We ran phonons at Γ and the response to a field (r2SCAN) on Ag2HgGeTe3S (Cm) and found that its total (electronic + ionic) dielectric constant passed to AMSET is 16.1 and its effective polar-mode energy Epo is 13 meV.
We ran phonons at Γ and the response to a field (r2SCAN+rVV10) on AgMg2GaS4 (silver magnesium gallium sulfide) (Pmn21, orthorhombic) (temperature: 600, bands: hse06, carriers: holes, doping: 19) and found that its total (electronic + ionic) dielectric constant passed to AMSET is 7.2 and its effective polar-mode energy Epo is 46 meV.
We ran phonons at Γ and the response to a field (r2SCAN) on LaOSe (Cmce) (temperature: 900, bands: hse06, carriers: electrons, doping: 19) and found that its total (electronic + ionic) dielectric constant passed to AMSET is 17.3 and its effective polar-mode energy Epo is 38 meV.
We ran phonons at Γ and the response to a field (r2SCAN) on Mg3N2 (Ia-3) and found that its total (electronic + ionic) dielectric constant passed to AMSET is 9.7 and its effective polar-mode energy Epo is 80 meV.
When KHf2SbS6 (C2/m, monoclinic) (temperature: 600, bands: hse06, carriers: electrons, doping: 21) is calculated with phonons at Γ and the response to a field (r2SCAN+rVV10), the total (electronic + ionic) dielectric constant passed to AMSET is 21.1 and the effective polar-mode energy Epo is 32 meV.